Simulation summary

Q: What does HSE06+SOC give for PdCu3N (space group Pm-3m)?
A: The ni(300 K) is 3.7e+19 cm⁻³, the ni(600 K) is 8.3e+19 cm⁻³ and the ni(900 K) is 1.5e+20 cm⁻³.

Q: What does HSE06+SOC give for Ag2CdSiSe4 (space group I-42m)?
A: The ni(900 K) is 7.6e+15 cm⁻³.

Q: What does r2SCAN+SOC give for Bi₄O₇ (space group P-1) (remark: The undoped crystal's own electrons and holes change the coefficient by 10 μV/K or more up to 10¹⁸ per cm³ at 900 K, and the second set's often at heavier doping and lower temperature too. Those values hang on the gap, and on giving electrons and holes the same relaxation time. r2SCAN usually makes a gap too narrow. HSE06 gives these bands a gap of 2.14 eV)?
A: The ni(900 K) is 5.6e+16 cm⁻³.

Task: estimate the r2SCAN+SOC result for Na₂Se₂ (disodium diselenide) (space group P6₃/mmc) (remark: The undoped crystal's own electrons and holes change the coefficient by 10 μV/K or more up to 10¹⁸ per cm³ at 600 K and up to 10¹⁹ at 900 K, and the second set's often at heavier doping and lower temperature too. Those values, of which some even have their sign reversed, hang on the gap, and on giving electrons and holes the same relaxation time. r2SCAN usually makes a gap too narrow. HSE06 gives these bands a gap of 1.27 eV).
Answer: ni(600 K) 4.2e+16 cm⁻³ and ni(900 K) 1e+18 cm⁻³

Task: estimate the HSE06+SOC result for Ag₂InGaTe₂Se₂ (space group C2).
Answer: ni(600 K) 7.3e+14 cm⁻³ and ni(900 K) 4e+16 cm⁻³

Q: What does r2SCAN+SOC give for LaWN3 (space group R3c) (remark: The undoped crystal's own electrons and holes change the coefficient by 10 μV/K or more up to 10¹⁸ per cm³ at 900 K, and the second set's often at heavier doping and lower temperature too. Those values hang on the gap, and on giving electrons and holes the same relaxation time. r2SCAN usually makes a gap too narrow. HSE06 gives these bands a gap of 1.91 eV)?
A: The ni(900 K) is 1.1e+17 cm⁻³.

Task: estimate the HSE06+SOC result for Ba₂CaBi₂ (space group Cmc2₁).
Answer: ni(600 K) 3.8e+15 cm⁻³ and ni(900 K) 1.8e+17 cm⁻³

Q: What does r2SCAN+SOC give for K2PtBr4 (space group P4/mmm) (remark: The undoped crystal's own electrons and holes change the coefficient by 10 μV/K or more up to 10¹⁸ per cm³ at 900 K, and the second set's often at heavier doping and lower temperature too. Those values hang on the gap, and on giving electrons and holes the same relaxation time. r2SCAN usually makes a gap too narrow. HSE06 gives these bands a gap of 2.53 eV)?
A: The ni(900 K) is 4.6e+16 cm⁻³.

Task: estimate the r2SCAN+SOC result for Ca₂RhTaO₆ (space group P2₁/c) (remark: The undoped crystal's own electrons and holes change the coefficient by 10 μV/K or more up to 10¹⁸ per cm³ at 900 K, and the second set's often at heavier doping and lower temperature too. Those values hang on the gap, and on giving electrons and holes the same relaxation time. r2SCAN usually makes a gap too narrow. HSE06 gives these bands a gap of 2.93 eV; The holes are so heavy that they may hop rather than move in bands, which the calculation assumes).
Answer: ni(900 K) 5.7e+16 cm⁻³

Task: estimate the r2SCAN+SOC result for AgCu₂PSe₄ (space group I-42m) (remark: The undoped crystal's own electrons and holes change the coefficient by 10 μV/K or more up to 10¹⁸ per cm³ at 600 K and up to 10¹⁹ at 900 K, and the second set's often at heavier doping and lower temperature too. Those values, of which some even have their sign reversed, hang on the gap, and on giving electrons and holes the same relaxation time. r2SCAN usually makes a gap too narrow. HSE06 gives these bands a gap of 1.22 eV).
Answer: ni(300 K) 1.8e+14 cm⁻³, ni(600 K) 1.2e+17 cm⁻³ and ni(900 K) 2.2e+18 cm⁻³

Q: What does r2SCAN+SOC give for enargite Cu₃AsS₄ (remark: The undoped crystal's own electrons and holes change the coefficient by 10 μV/K or more up to 10¹⁸ per cm³ at 300 K, up to 10²⁰ at 600 K and up to 10²⁰ at 900 K, and the second set's often at heavier doping and lower temperature too. Those values, of which some even have their sign reversed, hang on the gap, and on giving electrons and holes the same relaxation time. r2SCAN usually makes a gap too narrow. HSE06 gives these bands a gap of 0.94 eV)?
A: The ni(300 K) is 2.7e+17 cm⁻³, the ni(600 K) is 9.8e+18 cm⁻³ and the ni(900 K) is 5.2e+19 cm⁻³.

Q: What does r2SCAN+SOC give for In₃GaP₄ (space group P-43m)?
A: The ni(900 K) is 1.6e+16 cm⁻³.

Task: estimate the HSE06+SOC result for ScInTe₃ (space group Cmc2₁).
Answer: ni(600 K) 1.3e+16 cm⁻³ and ni(900 K) 4e+17 cm⁻³

Q: What does r2SCAN+SOC give for AlGeTe (space group R-3m) (remark: The undoped crystal's own electrons and holes change the coefficient by 10 μV/K or more up to 10¹⁸ per cm³ at 900 K, and the second set's often at heavier doping and lower temperature too. Those values hang on the gap, and on giving electrons and holes the same relaxation time. r2SCAN usually makes a gap too narrow. HSE06 gives these bands a gap of 1.19 eV)?
A: The ni(600 K) is 3.2e+15 cm⁻³ and the ni(900 K) is 1.3e+17 cm⁻³.